DFT results

β-K2SO4-type Tl2SeO4 / r2SCAN / mean Bader effective charge QB of Tl 0.84 e / mean Bader effective charge QB of Se 2.91 e / mean Bader effective charge QB of O -1.15 e
Ba2(H2PO3)2(C2O4) (space group C2/c) / r2SCAN+rVV10 / mean Bader effective charge QB of Ba 1.71 e / mean Bader effective charge QB of H 0.03 e / mean Bader effective charge QB of C 1.74 e / mean Bader effective charge QB of P 3.66 e / mean Bader effective charge QB of O -1.43 e